Simulation summary

## Zr3Sb [I-4]
r2SCAN results
volume: 23.2 Å³ per atom

## KNa2UBr6 [R3]
r2SCAN+U results
mean Bader charge (K): 0.86 e
mean Bader charge (Na): 0.88 e
mean Bader charge (U): 2.04 e
mean Bader charge (Br): -0.78 e

## Cs3LaAc2O6 [C2/m]
r2SCAN results
energy above hull: 6 meV/atom
cohesive energy: 5.26 eV/atom
density: 6.74 g/cm³
formation energy with spin-orbit coupling: -2.751 eV/atom

## NaTlRuCl6 [C2]
r2SCAN+rVV10 results
formation energy: -1.18 eV per atom